Simulation summary

At the r2SCAN meta-GGA level, a self-trapped hole (STH) in wurtzite-derived ZnSiN₂ (remark: no self-trapped carrier was found) shows an energy gain of the trapped state over the delocalized state of 0.00 eV.